formula & space group & functional & remark & result \\
\hline
PdPtNi₂ & #166 & PET-OMat-S (machine-learned potential) & - & volume of the conventional unit cell (hexagonal axes, 12 atoms) 160.4 Å³; volume per atom 13.37 Å³ \\
Ti₄CSb₂P & #164 & PET-OMat-S (machine-learned potential) & - & cell volume (Z = 1) 131.9 Å³ \\
SrF₂ & #189 & PET-OMAD-S (machine-learned potential) & - & unit cell volume 128.8 Å³; number of atoms in the cell 9 \\
Sn₂CGe & #156 & revPBE & - & unit-cell volume 380.8 Å³; number of formula units Z 4 \\
Hg₂Zn₃Se₃Te₂ & #160 & SevenNet-0 (machine-learned potential) & - & unit-cell volume (hexagonal axes) 860.8 Å³; number of formula units Z 3 \\
InAl₂As₃ & #156 & PET-MAD-S 1.6 (machine-learned potential) & - & unit cell volume (6 atoms) 148.1 Å³ \\
MgCdSSe & #160 & GGA-PBEsol & - & unit cell volume (hexagonal axes) 308.5 Å³; number of formula units Z 3; volume per atom 25.71 Å³ \\
Fr2KGdI6 & Fm-3m & r2SCAN+rVV10 & - & unit cell volume 1989 Å³; number of atoms in the cell 40; volume per atom 49.72 Å³ \\
Cu2HgPbTe4 & I-42m & GGA-PBEsol & - & cell volume 484.3 Å³; number of atoms in the cell 16; volume per atom 30.27 Å³ \\
CSi7 & Amm2 & GGA-PBEsol & - & volume of the unit cell 277.7 Å³; number of atoms in the cell 16 \\
Al7NSb6 & I-4m2 & MACE-MPA-0 (machine-learned potential) & - & unit cell volume (Z = 2) 731.3 Å³ \\
PbSnZnS₃ & #107 & HSEsol+SOC & - & volume of the conventional unit cell (Z = 2) 274.1 Å³ \\
ordered Ga₀.₅Al₀.₅P & #115 & PET-OMat-S (machine-learned potential) & - & cell volume V (4 atoms) 83.52 Å³ \\
Sc₂InGaO₆ & #146 & MACE-MPA-0 (machine-learned potential) & - & unit cell volume (hexagonal axes) 354.3 Å³; number of formula units Z 3; volume per atom 11.81 Å³ \\
TaTi₃Se₈ & #164 & GFN1-xTB (tight binding) & doubtful: it relaxed to a cell whose proportions differ from the given one's by over 8% & unit cell volume 228.6 Å³; number of atoms in the cell 12; volume per atom 19.05 Å³ \\
RhVS₄ & #62 & HSE06+D3 & - & unit-cell volume (24 atoms) 381.8 Å³ \\
EuSnGe₂P₃ & #26 & PBE+U & - & unit cell volume 333.5 Å³; number of atoms in the cell 14 \\
RbPSe₆ & #29 & BEEF-vdW & - & volume of the unit cell (Z = 4) 1046 Å³; volume per atom 32.68 Å³ \\
Ni6SnSi & P4/mmm & r²SCAN & - & unit-cell volume 91.84 Å³; number of atoms in the cell 8 \\
LiAlCr₃VO₈ & #160 & r2SCAN+U & - & conventional cell volume (hexagonal axes) 416.6 Å³; number of atoms in the cell 42 \\
RuIr₆Ni & #123 & GGA-PBEsol & - & cell volume V (8 atoms) 108.6 Å³; volume per atom 13.57 Å³ \\
Sr₂WO₅ & #12 & HSE & - & volume of the unit cell (Z = 4) 434.2 Å³ \\
Mn3PtNi8 & P4/mmm & PET-OMat-S (machine-learned potential) & - & conventional cell volume 140.5 Å³; number of formula units Z 1 \\
VCrSn & #129 & r²SCAN & - & unit cell volume (Z = 2) 101.5 Å³ \\